HSE06 + SOC predicts that negative charge carriers (e⁻) in BaBiO2(NO3) (Cm, no. 8) has a Seebeck coefficient at 600 K (doping 1e+18 per cm³) of -699 μV/K, a Seebeck coefficient at 600 K (doping 1e+19 per cm³) of -501 μV/K, a Seebeck coefficient at 600 K (doping 1e+20 per cm³) of -304 μV/K and a Seebeck coefficient at 600 K (doping 1e+21 per cm³) of -114 μV/K.